[r2SCAN and r2SCAN+rVV10] monoclinic ordered ZnTe0.5Se0.5 (#8) (remark: signs depend on the cell's orientation): r51 = -1.24 pm/V, r21 = 1.18 pm/V, r62 = 1.18 pm/V, r13 = -1.15 pm/V
[DFT (r2SCAN)] Zn4B6O12S (I-43m) (remark: signs depend on the cell's orientation): r41 = 0.44 pm/V
[DFT (r2SCAN)] orthorhombic Li2 O4 Si1 Zn1 (#31) (remark: signs depend on the cell's orientation): r33 = -1.31 pm/V, r23 = 0.82 pm/V, r13 = 0.68 pm/V, r42 = 0.51 pm/V, r51 = 0.30 pm/V
[r2SCAN and r2SCAN+rVV10] MgInGaTe4 (I-4) (remark: signs depend on the cell's orientation): r63 = -5.52 pm/V, r41 = -5.01 pm/V, r51 = 1.55 pm/V, r13 = 1.50 pm/V
[r2SCAN and r2SCAN+rVV10] CuGaSnSe4 (I-4) (remark: signs depend on the cell's orientation): r41 = 5.63 pm/V, r63 = 4.89 pm/V, r51 = -1.40 pm/V, r13 = -1.11 pm/V
[DFT (r2SCAN)] triclinic Ga1 P1 S3 Se1 (#1) (remark: signs depend on the cell's orientation): r21 = -0.44 pm/V, r61 = 0.28 pm/V, r31 = 0.23 pm/V, r62 = -0.16 pm/V, r12 = 0.09 pm/V, r33 = -0.06 pm/V
[DFT (r2SCAN)] orthorhombic Ag2 Ge1 Mg1 S4 (#31) (remark: signs depend on the cell's orientation): r33 = -2.79 pm/V, r23 = 1.64 pm/V, r42 = 1.14 pm/V, r51 = 0.81 pm/V, r13 = 0.00 pm/V
[DFT (r2SCAN)] Zn3BeS4 (I-42m) (remark: signs depend on the cell's orientation): r41 = 1.28 pm/V, r63 = 1.28 pm/V
[r2SCAN and r2SCAN+rVV10] monoclinic B1 O3 Sb1 (#9) (remark: signs depend on the cell's orientation): r62 = -0.88 pm/V, r53 = -0.51 pm/V, r31 = 0.24 pm/V, r11 = 0.12 pm/V
[DFT (r2SCAN)] monoclinic B2 Ba1 S4 (#9) (remark: signs depend on the cell's orientation): r21 = 2.36 pm/V, r62 = 2.31 pm/V, r13 = 1.71 pm/V, r11 = -1.66 pm/V, r51 = 1.58 pm/V, r53 = -1.56 pm/V
[r2SCAN and r2SCAN+rVV10] WSe2 (P63mc) (remark: signs depend on the cell's orientation): r33 = -0.62 pm/V, r51 = -0.07 pm/V, r13 = -0.03 pm/V
[DFT (r2SCAN)] tetragonal F1 Ge4 Na5 Nd4 O16 (#82) (remark: signs depend on the cell's orientation): r63 = 0.63 pm/V, r41 = 0.26 pm/V, r13 = -0.25 pm/V, r51 = 0.23 pm/V